We ran DFT (r2SCAN) on HfVPd6 (Fm-3m) and found that its cell volume V (32 atoms) is 487.7 Å³.
When SrCrF6 (R-3) is calculated with r2SCAN+U, the cell volume V (hexagonal axes, Z = 3) is 357.6 Å³.
We ran PET-OMAD-S (machine-learned potential) on LuGa2AlO6 (Cm) and found that its cell volume V is 228.2 Å³ and its number of formula units Z is 2.
We ran MACE-MPA-0 (machine-learned potential) on BiFeO3 (bismuth iron oxide) (R-3c) and found that its cell volume V (hexagonal axes) is 373.0 Å³, its number of formula units Z is 6 and its volume per atom is 12.43 Å³.
When Mg2PtRhCu4 (I4/mmm) is calculated with hybrid DFT (HSE06), the cell volume V is 218.4 Å³ and the number of formula units Z is 2.
We ran r2SCAN+rVV10 on Cs2MgCdP2 (P-4m2) and found that its cell volume V is 172.0 Å³ and its number of formula units Z is 1.
We ran DFT (LDA) on B2 ruthenium monoaluminide (Pm-3m) and found that its cell volume V is 25.90 Å³ and its number of atoms in the cell is 2.
When Re2AuGa (P4/mmm) is calculated with revPBE, the cell volume V (4 atoms) is 61.77 Å³.
We ran DFT-PBEsol on SiS2 (silicon(IV) sulfide) (C222_1) and found that its cell volume V is 563.6 Å³, its number of formula units Z is 8 and its volume per atom is 23.48 Å³.
We ran DFT-PBE on BiVSe4 (Cmcm) and found that its cell volume V (24 atoms) is 798.4 Å³.
When NaLi2Ba3Ag2Po2Te6 (Cmm2) is calculated with r2SCAN+rVV10, the cell volume V (Z = 2) is 985.9 Å³.
When enargite-type copper(I) tetrathiophosphate is calculated with r2SCAN+rVV10, the cell volume V is 270.6 Å³ and the number of atoms in the cell is 16.
When Bi2RuOsO8 (P-1) is calculated with DFT (r2SCAN), the cell volume V (Z = 1) is 150.5 Å³.
We ran r2SCANh on B2 ErAu and found that its cell volume V is 44.14 Å³, its number of formula units Z is 1 and its volume per atom is 22.07 Å³.
We ran RPBE on AgCd2GaS4 (Pmn2_1) and found that its cell volume V (Z = 2) is 402.4 Å³.
When D88 pentatitanium trisilicide is calculated with PBE0, the cell volume V is 241.8 Å³, the number of atoms in the cell is 16 and the volume per atom is 15.11 Å³.
When Ba4Hf3VO12 (P4/mmm) is calculated with PBE+U, the cell volume V is 286.0 Å³ and the number of atoms in the cell is 20.
When rhombohedral GeSe (R3m) is calculated with optB86b-vdW, the cell volume V (hexagonal axes) is 138.1 Å³, the number of atoms in the cell is 6 and the volume per atom is 23.02 Å³.
When SiC (carborundum) (P6_3) is calculated with hybrid DFT (HSE06), the cell volume V is 298.2 Å³, the number of atoms in the cell is 28 and the volume per atom is 10.65 Å³.
We ran DFT (r2SCAN) on HfPt4 (P4/mmm) and found that its cell volume V (Z = 4) is 318.0 Å³.
When double perovskite Ca2FeOsO6 (P21/c) is calculated with r2SCAN+U, the cell volume V (20 atoms) is 227.6 Å³.
When MnP2Se2 (P-3m1) is calculated with rev-vdW-DF2, the cell volume V is 98.28 Å³ and the number of atoms in the cell is 5.
When spinel Y2CdSe4 is calculated with DFT-PBE, the cell volume V is 1644 Å³ and the number of atoms in the cell is 56.
When wurtzite cadmium monosulfide (P6_3mc) is calculated with WC, the cell volume V (4 atoms) is 98.57 Å³.